Simulation summary

Li2ScIO6 [R3] was studied in r2SCAN, where its scandium electric field gradient (Vzz) equals -0.31 ×10²¹ V/m², its EFG asymmetry parameter η at the Sc site equals 0.00, its abs(CQ) for Sc equals 1.66 MHz, its highest nuclear quadrupole resonance frequency of scandium equals 0.355 MHz, its iodine electric field gradient (Vzz) equals -0.99 ×10²¹ V/m² and its EFG asymmetry parameter η at the I site equals 0.00. Bi2LuO4Cl [P4/mmm, no. 123] was studied in r2SCAN, where its chlorine electric field gradient (Vzz) equals 1.02 ×10²¹ V/m², its EFG asymmetry parameter η at the Cl site equals 0.00, its abs(CQ) for Cl equals 2.01 MHz and its highest nuclear quadrupole resonance frequency of chlorine equals 1.01 MHz. ordered Cd0.5Zn0.5Te [R3m, no. 160] was studied in r2SCAN+rVV10, where its cadmium electric field gradient (Vzz) equals -0.56 ×10²¹ V/m², its EFG asymmetry parameter η at the Cd site equals 0.00, its zinc electric field gradient (Vzz) equals -0.48 ×10²¹ V/m², its EFG asymmetry parameter η at the Zn site equals 0.00, its abs(CQ) for Zn equals 1.41 MHz and its highest nuclear quadrupole resonance frequency of zinc equals 0.423 MHz. LuTlSe2 [R-3m, no. 166] was studied in r2SCAN+rVV10, where its selenium electric field gradient (Vzz) equals 2.63 ×10²¹ V/m² and its EFG asymmetry parameter η at the Se site equals 0.00. Within r2SCAN+rVV10, C12H13Cl3O [P21, no. 4] is found to have an oxygen electric field gradient (Vzz) of -17.8 ×10²¹ V/m², an EFG asymmetry parameter η at the O site of 0.30, an abs(CQ) for O of 11.0 MHz and a highest nuclear quadrupole resonance frequency of oxygen of 3.25 MHz. CuFe2(PO4)3 [C2/c] was studied in r2SCAN+U, where its copper electric field gradient (Vzz) equals -21.8 ×10²¹ V/m², its EFG asymmetry parameter η at the Cu site equals 0.21, its abs(CQ) for Cu equals 116 MHz, its highest nuclear quadrupole resonance frequency of copper equals 58.5 MHz, its iron electric field gradient (Vzz) equals 2.68 ×10²¹ V/m² and its EFG asymmetry parameter η at the Fe site equals 0.58. Within r2SCAN, NiRh3Zn4 [P4/mmm] is found to have a nickel electric field gradient (Vzz) of -2.02 ×10²¹ V/m², an EFG asymmetry parameter η at the Ni site of 0.00, an abs(CQ) for Ni of 7.92 MHz and a highest nuclear quadrupole resonance frequency of nickel of 3.96 MHz. Within r2SCAN, Cu5NiS4 [Pmmn] is found to have a nickel electric field gradient (Vzz) of 3.05 ×10²¹ V/m², an EFG asymmetry parameter η at the Ni site of 0.27, an abs(CQ) for Ni of 12.0 MHz and a highest nuclear quadrupole resonance frequency of nickel of 6.05 MHz. Ti3Te [Pm-3m] was studied in r2SCAN, where its titanium electric field gradient (Vzz) equals -8.58 ×10²¹ V/m², its EFG asymmetry parameter η at the Ti site equals 0.04, its abs(CQ) for Ti equals 51.3 MHz, its highest nuclear quadrupole resonance frequency of titanium equals 11.0 MHz, its tellurium electric field gradient (Vzz) equals -0.11 ×10²¹ V/m² and its EFG asymmetry parameter η at the Te site equals 0.00. IrRh2Mg8 [C2/m, no. 12] was studied in r2SCAN, where its rhodium electric field gradient (Vzz) equals -1.52 ×10²¹ V/m² and its EFG asymmetry parameter η at the Rh site equals 0.28. Within r2SCAN, ZrCr2Se4 [C2/m, no. 12] is found to have a chromium electric field gradient (Vzz) of -0.46 ×10²¹ V/m², an EFG asymmetry parameter η at the Cr site of 0.54, an abs(CQ) for Cr of 1.65 MHz, a highest nuclear quadrupole resonance frequency of chromium of 0.867 MHz, a zirconium electric field gradient (Vzz) of -2.47 ×10²¹ V/m² and an EFG asymmetry parameter η at the Zr site of 0.63. C14H14Zr [Cc] was studied in r2SCAN+rVV10, where its zirconium electric field gradient (Vzz) equals 8.14 ×10²¹ V/m², its EFG asymmetry parameter η at the Zr site equals 0.06, its abs(CQ) for Zr equals 34.7 MHz and its highest nuclear quadrupole resonance frequency of zirconium equals 10.4 MHz. Al4Cu4Ca3 [I-43m, no. 217] was studied in r2SCAN, where its calcium electric field gradient (Vzz) equals -3.07 ×10²¹ V/m², its EFG asymmetry parameter η at the Ca site equals 0.00, its abs(CQ) for Ca equals 3.03 MHz, its highest nuclear quadrupole resonance frequency of calcium equals 0.649 MHz, its copper electric field gradient (Vzz) equals -2.48 ×10²¹ V/m² and its EFG asymmetry parameter η at the Cu site equals 0.00. MnP2O7 [P21/c] was studied in r2SCAN+U, where its manganese electric field gradient (Vzz) equals 0.46 ×10²¹ V/m², its EFG asymmetry parameter η at the Mn site equals 0.95, its abs(CQ) for Mn equals 3.70 MHz and its highest nuclear quadrupole resonance frequency of manganese equals 0.988 MHz. Within r2SCAN, ScCdBaF7 [Cmcm, no. 63] is found to have a scandium electric field gradient (Vzz) of 0.79 ×10²¹ V/m², an EFG asymmetry parameter η at the Sc site of 0.92, an abs(CQ) for Sc of 4.18 MHz and a highest nuclear quadrupole resonance frequency of scandium of 0.814 MHz. InCdSbTe [R3m, no. 160] was studied in r2SCAN+rVV10, where its antimony electric field gradient (Vzz) equals -7.62 ×10²¹ V/m², its EFG asymmetry parameter η at the Sb site equals 0.00, its abs(CQ) for Sb equals 100 MHz, its highest nuclear quadrupole resonance frequency of antimony equals 30.0 MHz, its tellurium electric field gradient (Vzz) equals 9.94 ×10²¹ V/m² and its EFG asymmetry parameter η at the Te site equals 0.00.